First-principles data

P6 Sn2 Sr5 (Pbam, no. 55) | G0W0 with spin-orbit coupling | calculated E_g: 1.26 eV